Calculated properties

When the (100) surface of IrRh2Zn (I-4m2) (5.7 Å film) is calculated with DFT-r2SCAN, the DOS within ~0.2 eV of EF is 1.099 states/eV per atom.
We ran DFT-r2SCAN on BaSiO3 (P21/c) and found that its me* (20° from a*) is 0.42 m_0, its electron effective mass me* along the b direction is 0.44 m_0 and its electron m* at 20° relative to the c axis is 0.48 m_0.
When HgPb4STe4 (#160) is calculated with DFT-HSE06, the E_form is -0.28 eV per atom.
We ran DFT-HSE06 on V(N)^{0} (next to 2 Ga and 2 In) in AlGa2In3N6 (#3) (24 atoms/cell) (remark: doubtful) and found that its calculated largest spacing between adjacent energy levels near the Fermi level is 1.750 eV, its total magnetic moment per cell is 0.500 μ_B and its largest local magnetic moment (spin contribution) is 0.034 μ_B.
When CoCu3S4 (#121) is calculated with DFT-r2SCAN, the plasma frequency is 4.09 eV, the square root of the mean-square Fermi velocity is 3.84 ×10⁵ m/s, the ρ·λ is 13.0 ×10⁻¹⁶ Ω m², the ωp,min is 4.00 eV, the plasma frequency along the direction where it is highest is 4.13 eV and the ρλ product along the best axis is 12.3 ×10⁻¹⁶ Ω m².
When MoMg2O4 (#91) (T = 600 K) is calculated with r2SCAN+U, the phonon frequency at 50% of cumulative κ_lat (grain size 100 nm) is 89 cm⁻¹ and the phonon frequency at 90% of cumulative κ_lat (grain size 100 nm) is 215 cm⁻¹.
When PbSrSSe (#160) is calculated with WC, the calculated VBM–CBM gap is 1.50 eV.
We ran DFT-r2SCAN on AuNb2Hf (#99) and found that its ρλ product along the least favorable axis is 12.1 ×10⁻¹⁶ Ω m².
We ran r2SCAN+rVV10 with HSE06 band edges on O(Sb) in Al4CdSb4S (#160) (site 3a: 0 0 0.95) and found that its zero-phonon energy for hole capture at a centre of charge 0 is 0.78 eV, its Franck–Condon shift for hole capture at charge 0 is 0.61 eV, its mean phonon energy Eph for capture of a hole by the 0 charge state is 22 meV, its lower-bound Huang-Rhys factor for capture of a hole by the defect with charge 0 is 28.0 and its classical energy barrier for hole capture by multiphonon emission at charge 0 is 0.01 eV.
We ran r2SCAN + spin-orbit coupling on p-type transport in wurtzite BeTe and found that its thermopower at 300 K for a doping level of 1e+18 cm⁻³ is 373 μV K⁻¹, its thermopower at 300 K for a doping level of 1e+19 cm⁻³ is 190 μV K⁻¹ and its thermopower at 300 K for a doping level of 1e+20 cm⁻³ is 84 μV K⁻¹.
We ran MACE-MPA-0+D3(BJ) (machine-learned potential) on Sb4Te4SeS (#10) (remark: without LO-TO splitting) and found that its highest-frequency Γ mode without LO–TO splitting is 193 cm⁻¹.
When BiSrO3 (#15) is calculated with DFT-r2SCAN, the energy above hull (E_hull) is 14 meV per atom, the crystal binding energy relative to isolated atoms is 4.50 eV per atom, the mass per unit volume is 7.33 g/cm3 and the E_form (SOC) is -1.885 eV per atom.
We ran PBEsol+D3(BJ) on CdI2-type SiS2 (P-3m1) (-1% uniaxial strain along [11-20]) and found that its calculated smallest direct gap is 1.973 eV.
We ran DFT-r2SCAN on ZnMg (#65) and found that its free-carrier plasma energy without interband screening is 7.85 eV, its lowest of the three principal unscreened plasma energies is 7.26 eV, its lowest plasmon excitation energy is 11.89 eV, its −Re(ε)/Im(ε) at a wavelength of 633 nm is 1.6, its αs (opaque sample) is 16 % and its daylight transmittance of a 10 nm film is 16 %.
We ran DFT-r2SCAN on InCo2MnN (#123) and found that its magnetization M is 1.06 μB per atom.
We ran DFT-PBEsol on ZrHfCa2SbP3 (#6) (at 2 GPa) (remark: without LO-TO splitting) and found that its highest-frequency Γ mode without LO–TO splitting is 331 cm⁻¹.
When Mg2P2O7 (#138) is calculated with r2SCAN+rVV10, the G is 9 GPa and the elastic modulus is 24 GPa.
We ran r2SCAN+rVV10 with HSE06 band edges on defect chalcopyrite ZnAl2Te4(100) with a tetragonal Mo2N(001) overlayer (remark: this method failed a lab check: a barrier's change between two metals on one substrate) and found that its Schottky barrier Φn is 1.39 eV and its Schottky barrier Φp is 0.803 eV.
When Ag3CuNb8 (#107) is calculated with DFT-r2SCAN, the aggregate compressional wave velocity VP is 4.728 km/s, the vt (polycrystal) is 1.773 km/s and the elastic-constant Debye temperature TD is 231.2 K.
In the lab, Fe5Y3O12 (Ia-3d) shows an ordered moment of 3.75 μB (garnet, for Fe, octahedral (a) site, polarized neutron diffraction). We ran r2SCAN+U on Fe5Y3O12 (#230) and found that its spin magnetic moment of Fe is 3.98 μ_B.
When ZrRu2Ge (#225) is calculated with DFT-r2SCAN (remark: without LO-TO splitting), the highest-frequency Γ mode without LO–TO splitting is 225 cm⁻¹.
When Ag2Nb2(P2O7)3 (P63/m) is calculated with r2SCAN shifted to the HSE06 gap, the calculated absorption onset energy minus bandgap is 0.15 eV, the lowest photon energy with direct absorption coefficient α_dir ≥ 10 μm⁻¹ is 2.85 eV, the direct absorption coefficient at 589 nm is 0.00 per μm and the photovoltaic efficiency limit of a 0.5 μm film from direct optical transitions is 7.7 %.
When NiSrSi (#14) is calculated with DFT-r2SCAN, the average QTAIM charge of Sr is 1.35 e, the average QTAIM charge of Ni is -0.89 e and the average QTAIM charge of Si is -0.46 e.
When PbSeO3 (#14) is calculated with DFT-r2SCAN, the electron effective mass me* along the b direction is 0.97 m_0, the effective electron mass at 14° to the [101] direction is 1.6 m_0 and the effective electron mass at 16° to the [10−1] direction is 6.8 m_0.
We ran DFT-r2SCAN on Hf2Co3Si (P63/mmc) and found that its NN Co–Si separation is 2.37 Å and its NN Hf–Co separation is 2.73 Å.
When Ca2GeS4 (#62) (T = 300 K) is calculated with r2SCAN+rVV10, the lattice thermal conductivity is 3.7 W m-1 K-1, the lattice thermal conductivity κl in the absence of isotopic disorder is 3.8 W m-1 K-1, the κ_lat (grain size 100 nm) is 2.5 W m-1 K-1, the lattice thermal diffusivity (D_lat) is 2.5 mm²/s, the CV/V is 1.49 MJ/(m³ K) and the heat-capacity-weighted anharmonic phonon linewidth as a percentage of frequency is 1.6.
We ran r2SCAN+U on Ba4NpHf3O12 (Im-3m) and found that its energy above hull (E_hull) is 25 meV per atom and its mass per unit volume is 8.22 g/cm3.
When RhNa5O4 (#12) is calculated with r2SCAN shifted to the HSE06 gap, the zero-frequency electronic refractive index is 1.91, the high-frequency dielectric constant is 3.64, the refractive index at 589 nm is 2.12, the Δn(λ → ∞) is 0.277, the birefringence value (Δn) at λ = 589 nm is 0.584 and the lowest photon energy with direct absorption coefficient α_dir ≥ 1 μm⁻¹ is 1.99 eV.
When K2PmSmS4 (P2/m) is calculated with r2SCAN+rVV10, the me* is 0.57 m_0.
We ran DFT-r2SCAN on Ir3Ca2Si5 (#15) and found that its optical absorption per unit volume of a small spherical particle in water between 400 and 700 nm is 16 μm²/μm³ and its optical absorption per unit volume of a small spherical particle in water between 700 and 1350 nm is 6.0 μm²/μm³.
When Zn3Cu2Ca3 (#63) is calculated with DFT-r2SCAN, the interband part of Im ε(ω) at a photon energy of 3 eV is 5.2 and the interband part of Im ε(ω) at a photon energy of 5 eV is 3.2.
We ran DFT-r2SCAN on Sn6Nb6Zr (#191) and found that its dNN(Nb–Nb) is 2.87 Å, its NN Nb–Sn separation is 2.90 Å and its NN Zr–Sn separation is 3.05 Å.